When rhombohedral Sr7Zr(BO3)6 [R-3, no. 148] is calculated with r2SCAN shifted to the HSE06 gap, the refractive index at 589 nm (across c) is 1.72 and the refractive index at 589 nm (along c) is 1.73.